Simulation summary

TbCo2B2 (I4/mmm, #139) by r²SCAN -> zz component of the Co electric-field-gradient tensor in its principal axis system 1.38 ×10²¹ V/m², asymmetry parameter of the electric field gradient at Co 0.00, modulus of the cobalt nuclear quadrupole coupling e²Qq/h 14.0 MHz, highest-frequency Co NQR line 3.01 MHz, zz component of the B electric-field-gradient tensor in its principal axis system 0.98 ×10²¹ V/m², asymmetry parameter of the electric field gradient at B 0.00
LaCu2In2 (C2/m, #12) by r²SCAN -> zz component of the La electric-field-gradient tensor in its principal axis system 9.92 ×10²¹ V/m², asymmetry parameter of the electric field gradient at La 0.22, modulus of the lanthanum nuclear quadrupole coupling e²Qq/h 49.4 MHz, highest-frequency La NQR line 10.5 MHz, zz component of the Cu electric-field-gradient tensor in its principal axis system 4.16 ×10²¹ V/m², asymmetry parameter of the electric field gradient at Cu 0.25
TiPd5Cu4 (P4/mmm, #123) by r²SCAN -> zz component of the Ti electric-field-gradient tensor in its principal axis system 2.01 ×10²¹ V/m², asymmetry parameter of the electric field gradient at Ti 0.00, modulus of the titanium nuclear quadrupole coupling e²Qq/h 12.0 MHz, highest-frequency Ti NQR line 2.57 MHz
V3Pd2 (I4/mmm, #139) by r²SCAN -> zz component of the Pd electric-field-gradient tensor in its principal axis system -5.21 ×10²¹ V/m², asymmetry parameter of the electric field gradient at Pd 0.08, modulus of the palladium nuclear quadrupole coupling e²Qq/h 83.1 MHz, highest-frequency Pd NQR line 24.9 MHz
BaBiAlS4 (P21/m, #11) by r²SCAN+rVV10 -> zz component of the Ba electric-field-gradient tensor in its principal axis system -6.44 ×10²¹ V/m², asymmetry parameter of the electric field gradient at Ba 0.18, modulus of the barium nuclear quadrupole coupling e²Qq/h 36.8 MHz, highest-frequency Ba NQR line 18.5 MHz, zz component of the Bi electric-field-gradient tensor in its principal axis system 24.3 ×10²¹ V/m², asymmetry parameter of the electric field gradient at Bi 0.72
C5H4N4O (P21/c, #14) by r²SCAN+rVV10 -> zz component of the O electric-field-gradient tensor in its principal axis system 25.6 ×10²¹ V/m², asymmetry parameter of the electric field gradient at O 0.61, modulus of the oxygen nuclear quadrupole coupling e²Qq/h 15.8 MHz, highest-frequency O NQR line 4.46 MHz
SrPbZn2F8 (I-4) by r²SCAN -> zz component of the Sr electric-field-gradient tensor in its principal axis system -1.53 ×10²¹ V/m², asymmetry parameter of the electric field gradient at Sr 0.00, modulus of the strontium nuclear quadrupole coupling e²Qq/h 11.3 MHz, highest-frequency Sr NQR line 1.88 MHz, zz component of the Pb electric-field-gradient tensor in its principal axis system -2.35 ×10²¹ V/m², asymmetry parameter of the electric field gradient at Pb 0.00
Ba2AuHfSe5 (Cmc21, #36) by r²SCAN+rVV10 -> zz component of the Hf electric-field-gradient tensor in its principal axis system -9.99 ×10²¹ V/m², modulus of the hafnium nuclear quadrupole coupling e²Qq/h 814 MHz, highest-frequency Hf NQR line 174 MHz
Ti3N (R-3c, #167) by r²SCAN -> zz component of the Ti electric-field-gradient tensor in its principal axis system -5.90 ×10²¹ V/m², asymmetry parameter of the electric field gradient at Ti 0.20, modulus of the titanium nuclear quadrupole coupling e²Qq/h 35.3 MHz, highest-frequency Ti NQR line 7.53 MHz, zz component of the N electric-field-gradient tensor in its principal axis system -0.31 ×10²¹ V/m², asymmetry parameter of the electric field gradient at N 0.00
Li2Cu2PuS4 (C2/m) by r²SCAN -> zz component of the Li electric-field-gradient tensor in its principal axis system 0.172 ×10²¹ V/m², asymmetry parameter of the electric field gradient at Li 0.19, modulus of the lithium nuclear quadrupole coupling e²Qq/h 0.166 MHz, highest-frequency Li NQR line 0.084 MHz, zz component of the Cu electric-field-gradient tensor in its principal axis system -0.23 ×10²¹ V/m², asymmetry parameter of the electric field gradient at Cu 0.60
LiBaF3 (Pm-3m, #221) by r²SCAN -> zz component of the Li electric-field-gradient tensor in its principal axis system 0.00 ×10²¹ V/m², zz component of the Ba electric-field-gradient tensor in its principal axis system 0.00 ×10²¹ V/m², zz component of the F electric-field-gradient tensor in its principal axis system -0.67 ×10²¹ V/m², asymmetry parameter of the electric field gradient at F 0.00
Ca2NiCuP2 (P-6m2) by r²SCAN -> zz component of the Ca electric-field-gradient tensor in its principal axis system -1.01 ×10²¹ V/m², asymmetry parameter of the electric field gradient at Ca 0.00, modulus of the calcium nuclear quadrupole coupling e²Qq/h 0.998 MHz, highest-frequency Ca NQR line 0.214 MHz, zz component of the Cu electric-field-gradient tensor in its principal axis system 10.0 ×10²¹ V/m², asymmetry parameter of the electric field gradient at Cu 0.00